We ran HSE06 on C on As's site in zinc-blende InAs (F-43m) and found that its (0/-) acceptor level above the valence band is 0.02 eV and its (0/-) acceptor level below the conduction band is 0.40 eV.

When the V_{O}–Si_{Ge} pair in hexagonal germanium dioxide is calculated with HSE06, the total spin moment for q = 0 is 0 μB.

We ran r2SCAN + SOC on β-strontium imide and found that its r2SCAN+SOC band gap is 2.41 eV.

We ran r2SCAN+rVV10 on a-Si-Na-Al-O (cation ratio Si:Na:Al = 41:32:27) (remark: a learned potential made the glass; this method failed its lab check; its conductivities tend to be low) and found that its κAF(600 K) is 0.965 W/mK.